First-principles data

We ran DFT-PBEsol on Tl$_{2}$TeI$_{6}$ in P2$_{1}$/c and found that its conventional cell volume is 701.6 Å³ and its number of atoms in the cell is 18. We ran DFT-r2SCAN on HfZr$_{3}$Pd$_{2}$ in P4mm and found that its unit-cell volume (6 atoms) is 119.0 Å³ and its volume per atom is 19.84 Å³. We ran DFT-HSE06 on Sr2PtAl in R3m and found that its volume of the unit cell (hexagonal axes) is 411.9 Å³ and its number of atoms in the cell is 12. When TaPtTe$_{4}$ in P2/m is calculated with PBE+D3(BJ), the unit cell volume is 156.1 Å³, the number of atoms in the cell is 6 and the volume per atom is 26.01 Å³.